First-principles data

r2SCAN meta-GGA gives La2PdCuZn4 (Amm2) an elastic stiffness constant C44 of 19.2 GPa, an elastic stiffness constant C55 of 22.9 GPa and an elastic stiffness constant C66 of 52.9 GPa.

r²SCAN+rVV10 predicts that Tl3NpSn2Te6 (C2/m) has a highest spin moment in any atom-centred sphere of 3.35 μ_B.

r2SCAN meta-GGA gives LaTa2Co9 (R-3m, #166) a lanthanum 5d density of states at the Fermi energy per eV per lanthanum atom of 0.38, a lanthanum 4f density of states at the Fermi energy per eV per lanthanum atom of 0.091, a tantalum 5d density of states at the Fermi energy per eV per tantalum atom of 0.67 and a cobalt 3d density of states at the Fermi energy per eV per cobalt atom of 0.93.

B3LYP gives Cs2Ag2TiS4 (P4_2/mcm, #132) a formation energy of -1.21 eV per atom.

HSE06 with spin–orbit coupling predicts that CB electrons in TeO3 (Pnma, #62) has a maximum power factor divided by relaxation time at 300 K of 3.1 ×10¹⁰ W/(m K² s), a maximum power factor divided by relaxation time at 600 K of 8.7 ×10¹⁰ W/(m K² s) and a maximum power factor divided by relaxation time at 900 K of 16 ×10¹⁰ W/(m K² s).

HSE06 hybrid DFT gives Al on Hf's site next to F on O's site in HfO2 (Pca21) a (0/+1) charge transition level above the VBM of 0.65 eV, a (0/+1) charge transition level below the CBM of 5.43 eV, a (-2/0) charge transition level above the VBM of 5.58 eV and a (-2/0) charge transition level below the CBM of 0.51 eV.

r2SCAN meta-GGA gives BaZn2Ga3 (P6/mmm, #191) a reflectivity at 450 nm of 70 %, a reflectivity at 550 nm of 65 %, a reflectivity at 633 nm of 65 % and a reflectivity at 650 nm of 67 %.

r2SCAN meta-GGA gives Pd4PtIn5 (P4/mmm, #123) a spectral extent of optical hyperbolicity of 0.00 eV and a mean interband ε″ (800–2500 nm) of 4.5.

r2SCAN meta-GGA gives W6AlGe (Pm-3) a Re(ε) at 633 nm of 12 and an Im(ε) at 633 nm of 29.

DFT-LDA predicts that a nanosheet of bulk Janus 2H-MoSSe (3 layers) (remark: doubtful) has a surface electron affinity χ of 5.91 eV.

r²SCAN with spin–orbit coupling gives C15H7F3N2OS (P-1, #2) a valence-band spin-splitting energy of 0.00 meV, a valence-band spin-splitting constant of 0.00 eV Å, an energy separation of the spin-split conduction bands of 0.00 meV and a conduction-band spin-splitting constant α of 0.00 eV Å.

r²SCAN+U gives Ba3Co2RuO9 (Cm, #8) (at 300 K) an ω at 50% κph accumulation of 57 cm⁻¹ and an ω at 90% κph accumulation of 226 cm⁻¹.

r2SCAN meta-GGA gives Zr3PtAl3Ge2 (P-62m, #189) a mean interband ε″ (800–2500 nm) of 28.

r²SCAN with HSE06 band edges gives a Ca vacancy (V_Ca) in Ca2Ti3O8 (C2/m, #12) (in the growth that favours it most) (remark: further charges may be stable) a charge-state +4 formation energy (EF at the VB maximum) of -0.99 eV, a charge-state +3 formation energy (EF at the VB maximum) of -0.34 eV, a charge-state +2 formation energy (EF at the VB maximum) of 1.13 eV, a charge-state +1 formation energy (EF at the VB maximum) of 2.73 eV, a charge-state 0 formation energy (EF at the VB maximum) of 4.33 eV and a charge-state -2 formation energy (EF at the VB maximum) of 6.52 eV.

SevenNet-l3i5 (machine-learned potential) predicts that ordered Hf0.75Ti0.25P (P3m1, #156) has a formation energy of -1.29 eV per atom.

r²SCAN+rVV10 predicts that Y2MnBBi (P2, #3) has a V/N of 21.5 Å^3/atom.